formula	space group	system	lab value	method	remark	result
bridgmanite (MgSiO3)	Pnma	-	shear modulus = 184.2 GPa (bridgmanite); MgSiO3 (phase not stated): Young's modulus = 90 GPa (ceramic)	r²SCAN	-	modulus of rigidity 177 GPa; elastic modulus (E) 432 GPa
NaTi3Bi5	P6/mmm	-	-	r2SCAN+rVV10	-	DOS(EF) 0.46 per eV per atom
SrSeO3	Pnma	electrons	-	r2SCAN + SOC	-	Seebeck coefficient at 600 K and a carrier concentration of 1e+18 cm⁻³ -767 μV K⁻¹; Seebeck coefficient at 600 K and a carrier concentration of 1e+19 cm⁻³ -569 μV K⁻¹; Seebeck coefficient at 600 K and a carrier concentration of 1e+20 cm⁻³ -370 μV K⁻¹; Seebeck coefficient at 600 K and a carrier concentration of 1e+21 cm⁻³ -169 μV K⁻¹
ZrCo2Sn2	Pmmn	-	-	r²SCAN	-	Co–Sn nearest-neighbor distance 2.63 Å; Zr–Co nearest-neighbor distance 2.64 Å
Nd4Si3S12	R3c	-	-	r²SCAN	-	bulk modulus K 60 GPa
CsTb(CO3)2	C2/c	-	-	r²SCAN	-	electron band mass 1.20 m0
(001)-oriented Zr2InN surface	Cmcm	slab thickness = 6.9 Å	-	HSE	-	work function φ 3.4 eV
La3YCu2	Pmc21	-	-	r²SCAN	-	lightness in the CIE L*a*b* color space 84; CIE 1976 a* coordinate -3; b* value 6; chroma in the CIE L*a*b* colour space 7
TiCd2	P6/mmm	j: 0.0, double counting: fixed, bands: r2scan, kelvin: 600	-	r2SCAN+DMFT at 600 K with J = 0 eV and a fixed double counting, paramagnetic	-	charge gap of the paramagnetic DMFT solution 0.0 eV; m*/m_band (DMFT) 1.22; Sommerfeld constant per formula unit calculated within DMFT 8.4 mJ/(mol K²); largest screened local moment along one axis from paramagnetic DMFT 0.16 μB; maximum DMFT instantaneous local moment √⟨m_z²⟩ 1.50 μB
Ta5Al3C	P63/mcm	-	-	r²SCAN	-	superconducting Tc (mu* = 0.10) 0.41 K; superconducting Tc (mu* = 0.16) 0.00 K
α-PbO	P4/nmm	-	-	HSE06 + SOC	-	undoped thermopower at 900 K with ∇T along a -773 μV K⁻¹; c-axis Seebeck coefficient αc (undoped, T = 900 K) -342 μV K⁻¹
Sb2Al2PAs3	R3m	-	-	GGA-PBEsol	-	lowest zone-center optical phonon frequency (negative if imaginary) -35.68 cm^-1
Mn2CoZn	P4mm	-	-	r²SCAN	-	Co-site Vzz 2.42 ×10²¹ V/m²; (Vxx − Vyy)/Vzz at the Co site 0.00; modulus of the cobalt nuclear quadrupole coupling e²Qq/h 24.6 MHz; highest-frequency Co NQR line 5.27 MHz; Zn-site Vzz -1.06 ×10²¹ V/m²; (Vxx − Vyy)/Vzz at the Zn site 0.00
crystalline Hf3Nb on amorphous HfO2	-	-	-	r2SCAN with HSE06 band edges	a learned potential made the glass; doubtful	hole barrier height 4.233 eV
RaAgF4	I4/mcm	-	-	r²SCAN	-	electron DOS mass mde 14 m0; effective density of states for electrons at T = 300 K 1.3e+21 cm⁻³; energy distance to the next-lowest conduction band with the same spin orientation 0.00 eV; effective mass of holes 16 m0; density of states effective mass of holes 15 m0; effective density of states in the valence band at 300 K 1.5e+21 cm⁻³
(10-4)-oriented KYGeS4 surface	P21	terminated by K (out of K2Y2) over S, half a plane of K2Y2, Ge, 3 S, S, 3 S, Ge, KY2 (out of K2Y2) and Ge, from the bulk band edges	-	r2SCAN+rVV10	-	surface electron affinity 1.4 eV